Formula; Symmetry; Theory; Result
rhombohedral PuErNa₂O₆; R3̄; r²SCAN; splitting between the top valence band and the next same-spin band 0.00 eV
triclinic Sn₂SiTe₆; P1̄; r²SCAN+rVV10; "density ρ 5.94 g/cc; formation energy with respect to competing phases 24 meV atom⁻¹; energy of cohesion 3.12 eV/atom; N(E_F) 0.34 per eV per atom"